r²SCAN run on orthorhombic Ca3Cu2Zn3 in Cmcm, #63 finished: mean Bader charge on calcium atoms = 1.33 e, mean Bader charge on copper atoms = -0.85 e, mean Bader charge on zinc atoms = -0.76 e
r²SCAN run on hexagonal MgHf4InC2 in P-6m2, #187, Hg dopant on an In site (HgIn), 1 in 4 finished: energy of substitution = 0.49 eV
r²SCAN run on orthorhombic ordered TiGe1.5Si0.5 in Pmma, #51 finished: volume per atom = 15.6 Å3/atom
r²SCAN+rVV10 run on monoclinic Cs2SiPo3 in C2/m, #12 finished: formation energy relative to the convex hull = 54 meV per atom, cohesive energy (E_coh) = 2.91 eV atom⁻¹, density ρ = 5.62 g/cm³, SOC-corrected formation energy = -0.568 eV atom⁻¹